Simulation summary

At the r2SCAN level, a (110)-oriented YCu$_{4}$In surface in F-43m (YCu$_{2}$In termination above 2 Cu) shows a work function Φ of 3.77 eV.